Simulation summary

compound  space group  functional  result
La3LiO2N2  Cm  DFT-r2SCAN  conventional cell volume 276.0 Å³; number of atoms in the cell 16
Na2CN2  C2/m  DFT-PBEsol  unit cell volume 129.0 Å³; number of formula units Z 2; volume per atom 12.90 Å³
Ni8Sn  I4/mmm  DFT-r2SCAN  unit cell volume (Z = 2) 206.3 Å³
Pd8Rh  I4/mmm  DFT-PBEsol  unit cell volume 259.5 Å³; number of atoms in the cell 18; volume per atom 14.42 Å³
cubic VC  -  DFT-PBE  unit cell volume 71.73 Å³; number of atoms in the cell 8; volume per atom 8.966 Å³
GeCSi6  Pm  TPSS  unit cell volume (Z = 1) 142.2 Å³
Cs2TlYbF6  Fm-3m  DFT-r2SCAN  cell volume 879.6 Å³; number of formula units Z 4
Au4Hf  Pnma  DFT-r2SCAN  cell volume 356.8 Å³; number of formula units Z 4
CaSrN4  C2  DFT-HSE06  unit cell volume 170.4 Å³; number of formula units Z 2; volume per atom 14.20 Å³
Mn2Nb  P6_3/mmc  r2SCAN+rVV10  cell volume V 173.6 Å³; number of atoms in the cell 12
RhMo  P-6m2  PET-MAD-S 1.6 (machine-learned potential)  cell volume 29.23 Å³; number of formula units Z 1; volume per atom 14.62 Å³
Au7Cu2  P-31m  DFT-PBEsol  unit cell volume 145.6 Å³; number of formula units Z 1